crystal & space group & system & theory & remark & energy per atom referenced to the P3m1-ordered phase with 25% unlike pairs [meV atom⁻¹] \\
\hline
Pt$_4$S$_3$Se$_5$ & P3m1 & ordered, space group P3m1, 12% unlike pairs & PET-OMat-S (machine-learned potential) & doubtful: it includes the strain energy of another functional's geometry & 0.503 \\